Calculated properties

DFT (PBE) gives ordered Ga0.5Al0.5N in P3m1, trigonal a unit cell volume (4 atoms) of 44.78 Å³.

DFT (PBEsol) predicts that GaAl2N3 in P-3m1, trigonal has a unit cell volume (Z = 1) of 51.95 Å³.

SevenNet-0 (machine-learned potential) predicts that MgHfIrAl in F-43m has a unit cell volume (Z = 4) of 277.9 Å³.

r2SCAN+rVV10 gives SnInBSe5 in P-1, triclinic a unit cell volume of 761.6 Å³, a number of atoms in the cell of 32 and a volume per atom of 23.80 Å³.